HISS gives B2 RhGa a unit-cell volume (2 atoms) of 26.56 Å³.
PBEsol predicts that MnFe$_{6}$Ge$_{6}$ (Immm, orthorhombic) has a unit-cell volume (26 atoms) of 335.7 Å³.
MACE-MPA-0 (machine-learned potential) predicts that BAl$_{3}$P$_{3}$As (P3m1, trigonal) has a conventional cell volume of 153.3 Å³ and a number of formula units Z of 1.
PET-MAD-S 1.6 (machine-learned potential) gives LaScAuSi$_{2}$ (I$\bar{4}$m2, tetragonal) a cell volume V of 208.4 Å³ and a number of formula units Z of 2.
PET-MAD-S 1.6+D3(BJ) (machine-learned potential) gives GeSi$_{4}$C$_{5}$ (I$\bar{4}$, tetragonal) a unit cell volume of 210.9 Å³ and a number of formula units Z of 2.
r2SCAN predicts that CuHg$_{2}$GaS$_{4}$ (I$\bar{4}$, tetragonal) has a unit cell volume of 351.7 Å³, a number of atoms in the cell of 16 and a volume per atom of 21.98 Å³.
WC gives Ti2Co6B (Fm-3m) a volume of the unit cell of 382.7 Å³ and a number of atoms in the cell of 36.
PBEsol predicts that Mn6O (P-31m) has a unit cell volume of 68.53 Å³ and a number of formula units Z of 1.
SOGGA gives Zr$_{2}$AgAuCd$_{4}$ (Amm2, orthorhombic) a cell volume V (16 atoms) of 310.3 Å³.
r2SCAN gives NdCrS$_{3}$ (Pnma, orthorhombic) a unit-cell volume of 384.0 Å³, a number of formula units Z of 4 and a volume per atom of 19.20 Å³.
HSE06 predicts that Hf$_{3}$Ni$_{2}$SiGe$_{3}$ (Cm, monoclinic) has a unit cell volume of 282.7 Å³ and a number of atoms in the cell of 18.
SevenNet-0+D3(BJ) (machine-learned potential) gives Ga$_{2}$TeS$_{4}$ (C2/m, monoclinic) a cell volume V of 319.8 Å³ and a number of atoms in the cell of 14.
PBEsol predicts that CdSnBi$_{2}$ (I$\bar{4}$2d, tetragonal) has a cell volume V (16 atoms) of 599.6 Å³.
PET-OMat-S (machine-learned potential) predicts that δ-WN has a cell volume (Z = 1) of 20.73 Å³.
r2SCAN gives Cr2TaNbC4 (Cmmm) a unit cell volume of 166.2 Å³, a number of formula units Z of 2 and a volume per atom of 10.39 Å³.
PET-OMAD-S (machine-learned potential) predicts that La$_{4}$AgAu$_{3}$Si$_{4}$ (Imm2, orthorhombic) has a unit-cell volume of 538.9 Å³ and a number of atoms in the cell of 24.
PBEsol predicts that RhPt$_{3}$ (Pm$\bar{3}$m, cubic) has a unit cell volume (4 atoms) of 58.53 Å³.
PBEsol gives TaNbMo2 (Fm-3m) a unit-cell volume (16 atoms) of 260.9 Å³.
r2SCAN gives TiZr$_{2}$Si$_{2}$ (P4/mbm, tetragonal) a unit cell volume (10 atoms) of 176.9 Å³.
rSCAN gives Zr$_{6}$AuGa (Pm$\bar{3}$, cubic) a volume of the conventional unit cell of 165.2 Å³ and a number of atoms in the cell of 8.
rVV10 predicts that CrGa$_{2}$Se$_{4}$ (P$\bar{3}$m1, trigonal) has a unit cell volume of 171.4 Å³ and a number of formula units Z of 1.
LDA gives Ag$_{2}$WTe$_{4}$ (I$\bar{4}$2m, tetragonal) a unit cell volume (14 atoms) of 402.3 Å³.
LDA predicts that Ti$_{2}$BC (C2/m, monoclinic) has a volume of the unit cell of 657.3 Å³ and a number of formula units Z of 16.
MACE-MPA-0 (machine-learned potential) predicts that HfTiO$_{4}$ (P$\bar{4}$m2, tetragonal) has a cell volume of 64.26 Å³ and a number of atoms in the cell of 6.